Simulation summary

compound, symmetry, case, method, remark, result, experiment
Ta2O5, "C2/m, No. 12", uniaxially strained by +0.8% along [001], G0W0+BSE, -, binding energy E_bind of the lowest momentum-direct exciton 0.761 eV; lowest bright exciton energy 4.974 eV; 589 nm refractive index with excitonic contributions included 1.948, unstrained Ta2O5 (phase not stated): refractive index = 2.27 (at 488 nm)
pyrochlore Lu2Pt2O7, -, under biaxial strain of -3.6% in the (111) plane, HSE06+BSE, doubtful, binding energy E_bind of the lowest momentum-direct exciton 0.845 eV, -